Calculated properties

Crystal	Space group	System	Theory	Result
As2MgO8Sn	C2/m, no. 12	at 300 kelvin	r²SCAN	50% quantile of the κL-weighted phonon frequency distribution for a 100 nm grain size 94 cm-1; 90% quantile of the κL-weighted phonon frequency distribution for a 100 nm grain size 243 cm-1
Hf4AlC2Se	P-6m2	+1.5% biaxial strain in the (0001) plane, other dimensions held	optB86b-vdW	D(E) averaged from about 0.2 eV below to about 0.2 eV above EF 0.197 states/eV per atom